Computed values

B2CrF8 (C2/c); r²SCAN+U; magnetic moment: 4.00 μB/formula unit